First-principles data

Calculations on Mn8Fe3N8 (space group C2/m) with r2SCAN yield a nearest-neighbour Fe–N distance of 1.95 Å and a nearest-neighbour Mn–N distance of 1.99 Å.
Calculations on BaSr2MgCl8 (space group P2/m) with r²SCAN+rVV10 yield a nearest-neighbour Mg–Cl distance of 2.52 Å, a nearest-neighbour Sr–Cl distance of 2.88 Å and a nearest-neighbour Ba–Cl distance of 3.00 Å.